Calculated properties

[LDA] HfSn4Se9Te (P3m1): enthalpy of formation = -0.49 eV/atom
[r2SCAN] CdHgLaSc (F-43m, no. 216): enthalpy of formation = -0.39 eV/atom